Computed values

Crystal & Space group & Theory & Unit cell volume [Å³] & Number of atoms in the cell \\
\hline
PbSe & F$\bar{4}$3m & PBE & 331.0 & 8 \\